At the PBEsol level, In2Al2P3As (space group Cm) shows a unit-cell volume (16 atoms) of 373.1 Å³. At the vdW-DF-cx level, ScVAs2I2 (space group Cm) shows a unit-cell volume (Z = 2) of 339.0 Å³ and a volume per atom of 28.25 Å³. According to r2SCAN, CaLaZnIn (space group Imm2) has a unit-cell volume (Z = 2) of 223.6 Å³. At the rev-vdW-DF2 level, β-SnSe shows a unit-cell volume of 214.4 Å³ and a number of atoms in the cell of 8.